{"compound": "C₂CuN₂Se₂", "space_group": "C2/m, no. 12", "method": "rVV10", "unit cell volume [Å³]": 255.0, "number of atoms in the cell": 14, "volume per atom [Å³]": 18.21}
{"compound": "zinc-blende GaN", "space_group": "F-43m", "method": "DFT-LDA", "volume of the unit cell [Å³]": 89.79, "number of atoms in the cell": 8}
{"compound": "ScTiGe", "space_group": "P4/nmm", "method": "GGA-PBEsol", "cell volume V (Z = 2) [Å³]": 107.9}
{"compound": "MgScIrSn", "space_group": "F-43m", "method": "GGA-PBEsol", "cell volume V [Å³]": 277.7, "number of formula units Z": 4}
{"compound": "potassium metagallate", "space_group": "P6₃/mmc, no. 194", "method": "DFT-LDA", "volume of the unit cell (Z = 2) [Å³]": 93.35}
{"compound": "CuRhTeSe₃", "space_group": "Pc, no. 7", "method": "r2SCAN meta-GGA", "cell volume [Å³]": 240.8, "number of formula units Z": 2}
{"compound": "ZrNbSnS₆", "space_group": "Cm, no. 8", "method": "rev-vdW-DF2", "unit cell volume (18 atoms) [Å³]": 390.1, "volume per atom [Å³]": 21.67}
{"compound": "LaZnAl", "space_group": "Imma, no. 74", "method": "r2SCAN meta-GGA", "cell volume V [Å³]": 258.7, "number of atoms in the cell": 12}